Calculated properties

DFT-r2SCAN gives the (001) surface of RhTa5 (Cmmm) (remark: on the Ta7Rh4 side of (001), next to Ta) a barrier to splitting adsorbed H2O in r2SCAN of 0.22 eV, a transition-state energy for splitting H2O in r2SCAN of -0.879 eV and an energy of H2O's fragments side by side in r2SCAN of -3.14 eV.